Simulation summary

| Compound | Space group | Method | Remark | Result |
|---|---|---|---|---|
| zirconium trisulphide (ZrS3) | P21/m, #11 | r2SCAN+SOC | - | intrinsic S(900 K) along the σ_max axis -251 uV/K; S (undoped, second-best conducting axis, 900 K) -517 uV/K; intrinsic Seebeck coefficient along the least conductive principal axis at 900 K 550 uV/K |
| amorphous Ge48Se52 | - | r2SCAN+rVV10 | a learned potential made the glass; this method failed its lab check; its conductivities tend to be low | κ_AF at 600 K 0.206 W/mK |